Computed values

With r2SCAN, against HSE06's band edges, we obtain for the C_i defect in 2H-zinc(II) sulfide an acceptor ionization energy of 2.30 eV and a trap depth of the deepest defect level, relative to the nearest band edge of 1.54 eV.